| Formula | Space group | Functional | Result |
|---|---|---|---|
| ZnAl₂SiN₄ | Pmc2₁ | Boltzmann equation in r2SCAN | relative coherence contribution to the lattice thermal conductivity at 300 K (BTE, r2SCAN) 0.75 %; ratio of maximum to minimum directional lattice thermal conductivity at 300 K from the Boltzmann transport equation with the r2SCAN functional 1.13; κ_lat along the lowest-conductivity axis (T = 300 K, BTE, r²SCAN) 51.62 W/mK; mean relative phonon linewidth at 300 K (BTE, r2SCAN) 0.44 %; orientation-averaged phonon thermal conductivity at 300 K from r²SCAN Boltzmann transport calculations 54.94 W/mK; direction-averaged κL (r2SCAN, 300 K, 20 nm grains) 6.5 W/mK |
| Ge3Si | P-4m2 | Boltzmann equation in r2SCAN | relative coherence contribution to the lattice thermal conductivity at 300 K (BTE, r2SCAN) 0.00 %; ratio of maximum to minimum directional lattice thermal conductivity at 300 K from the Boltzmann transport equation with the r2SCAN functional 1.20; κ_lat along the lowest-conductivity axis (T = 300 K, BTE, r²SCAN) 48.33 W/mK; mean relative phonon linewidth at 300 K (BTE, r2SCAN) 0.30 %; mean phonon thermal conductivity at 300 K calculated with the r2SCAN functional 54.9 W/mK |
| stannite CuZn2GaSe4 | I-42m | Boltzmann equation in r2SCAN | relative coherence contribution to the lattice thermal conductivity at 300 K (BTE, r2SCAN) 2.00 %; ratio of maximum to minimum directional lattice thermal conductivity at 300 K from the Boltzmann transport equation with the r2SCAN functional 1.08; κ_lat along the lowest-conductivity axis (T = 300 K, BTE, r²SCAN) 9.17 W/mK; mean relative phonon linewidth at 300 K (BTE, r2SCAN) 1.40 %; mean phonon thermal conductivity at 300 K calculated with the r2SCAN functional 9.4 W/mK |
| Cu₂CdSiSe₃S | Cm | Boltzmann equation in r2SCAN | relative coherence contribution to the lattice thermal conductivity at 300 K (BTE, r2SCAN) 3.19 %; ratio of maximum to minimum directional lattice thermal conductivity at 300 K from the Boltzmann transport equation with the r2SCAN functional 1.19; κ_lat along the lowest-conductivity axis (T = 300 K, BTE, r²SCAN) 2.91 W/mK; mean relative phonon linewidth at 300 K (BTE, r2SCAN) 3.46 %; orientation-averaged phonon thermal conductivity at 300 K from r²SCAN Boltzmann transport calculations 3.24 W/mK |
| BaLu2O4 | Pnma | Boltzmann equation in r2SCAN | relative coherence contribution to the lattice thermal conductivity at 300 K (BTE, r2SCAN) 5.60 %; ratio of maximum to minimum directional lattice thermal conductivity at 300 K from the Boltzmann transport equation with the r2SCAN functional 2.33; κ_lat along the lowest-conductivity axis (T = 300 K, BTE, r²SCAN) 4.69 W/mK; mean relative phonon linewidth at 300 K (BTE, r2SCAN) 2.10 %; orientation-averaged phonon thermal conductivity at 300 K from r²SCAN Boltzmann transport calculations 6.99 W/mK |